GaNOZn (Pmc21) by r²SCAN → mean on-site interatomic force constant (IFC) for Zn 174 N/m, mean on-site interatomic force constant (IFC) for Ga 297 N/m, mean on-site interatomic force constant (IFC) for O 186 N/m, mean on-site interatomic force constant (IFC) for N 314 N/m
CGeHf3 (Cmcm) by r²SCAN → 5d-projected local density of states at the Fermi level per eV per hafnium atom 0.62, 4s-projected local density of states at the Fermi level per eV per germanium atom 0.011, 4p-projected local density of states at the Fermi level per eV per germanium atom 0.17, 2p-projected local density of states at the Fermi level per eV per carbon atom 0.084
Hf3Zr13 (Amm2) by r²SCAN → DOS at EF with SOC 0.74 per eV per atom, cohesive energy per atom with spin-orbit coupling (SOC) 5.66 eV atom⁻¹
O3SbSc (R-3), carriers: holes by HSE06 with spin-orbit coupling where it matters, averaged at 300 K, over all directions → HSE06 mean hole effective mass mh* 1.01 m₀